First-principles data

Compound; Space group; System; Method; Remark; Result
tetragonal Hf2Ni2Ir; P4/mbm; -; DFT-r2SCAN; -; "volume-normalised absorption cross-section of a small spherical particle in water over 400–700 nm 14 μm²/μm³; volume-normalised absorption cross-section of a small spherical particle in water over 700–1350 nm 5.5 μm²/μm³"
orthorhombic BaCaMnS3; Cmcm; -; DFT-r2SCAN; -; avg. spin mag. moment per Mn (own + induced) 4.9 μB
BiY2FeO6; R3; -; MACE-MPA-0 (machine-learned potential); not the ground state; V/N 14.4 A^3/atom
PbFCl-type terbium oxychloride; -; n-type carriers; r2SCAN + spin-orbit coupling; -; highest power factor normalised by the relaxation time at 300 K with a Seebeck coefficient of magnitude no less than 100 microvolts per K 3.1 ×10¹⁰ W/(m K² s)
CaWO4; I41/a; (001) surface, ending in 2 O over CaW, from the bulk band edges; DFT-r2SCAN; -; surface EA 3.31 eV
orthorhombic Fe3GeN; Cmcm; -; DFT-r2SCAN; -; mass per unit volume 7.50 g/cm³
monoclinic IGZO (InGaZnO4); P2/m; F(i)-F(i) associate, an ordered alloy; PBE0; -; E(0/2-) - E_VBM 2.34 eV
orthorhombic KAgNpTe3; Cmcm; -; r2SCAN+rVV10; -; calculated bandgap energy 0.74 eV